Computed values

r²SCAN+rVV10 gives C$_2$TaV (space group R$\bar{3}$m) a ρ of 10.57 g/cm3, an E$_{compound}$ − E$_{competing}$ phases of 60 meV atom⁻¹, an E$_{coh}$ per atom of 7.79 eV/atom and a DOS at E$_F$ of 0.38 per eV per atom.
r²SCAN+rVV10 predicts that Cs2KAuO2 (space group P42/mnm) has a ρ of 5.63 g/cm3, an E$_{compound}$ − E$_{competing}$ phases of 39 meV atom⁻¹ and an E$_{coh}$ per atom of 3.15 eV/atom.